We ran HSEsol on thorium(IV) nitride (#166) and found that its unit cell volume (hexagonal axes) is 345.9 Å³ and its number of formula units Z is 3.